Calculated properties

At the r2SCAN+rVV10 level, Na3Sr2UTe6 (space group C2/m) shows a ΔEf of -1.37 eV/atom.
According to r²SCAN, ordered Mg0.5Hg0.5F3 (space group R-3) has a ΔEf of -2.00 eV/atom.
According to r2SCAN+rVV10, Tb4FeCr3O12 (space group P21/c) has a ΔEf of -3.20 eV/atom.
At the r²SCAN level, FeCoB2 (space group Amm2) shows a ΔEf of -0.24 eV/atom.
According to HSEsol, YSb3S6 (space group Pmn21) has a ΔEf of -0.79 eV/atom.
According to r²SCAN, CaMnCoSi2 (space group I-4m2) has a ΔEf of -0.48 eV/atom.
At the GGA-PBEsol level, Zn2PBr (space group I-42d) shows a ΔEf of -0.47 eV/atom.
According to r²SCAN, KGdHfO4 (space group Pnma) has a ΔEf of -3.32 eV/atom.